Simulation summary

With HSE06, we obtain for Pb$_{2}$SiC (R3m) a unit cell volume (hexagonal axes, 24 atoms) of 518.6 Å³ and a volume per atom of 21.61 Å³.